Al2GaInSe6 (P-3m1)
functional: PBE+D3(BJ)
volume of the unit cell: 235.6 Å³
number of formula units Z: 1

Mo2Hf (P6_3/mmc)
functional: r2SCAN
volume of the unit cell: 215.5 Å³
number of formula units Z: 4